DFT results

P2Re3SiZr3 [P-62m] | PBEsol | volume of the unit cell (Z = 1) 138.1 Å³